PET-OMat-S+D3(BJ) (machine-learned potential) predicts that the (100) surface of Cu2SiSeTe2 (Cmc21) (12.2 Å film) has a surface energy of 0.43 J/m2.

r²SCAN+rVV10 gives a (201) slab of IrTb6Br10 (P-1, no. 2) (TbBr3 (out of IrTb6Br10) termination above Tb5IrBr7 (out of IrTb6Br10) and IrTb6Br10) a surface energy of 0.40 J/m2.

r²SCAN+rVV10 gives a (331) slab of Au7Pd (Fm-3m, no. 225) a surface energy of 1.51 J/m2.

r²SCAN+rVV10 predicts that a (11-1) slab of In6HgTe4 (P-1, no. 2) has a surface energy of 0.38 J/m2.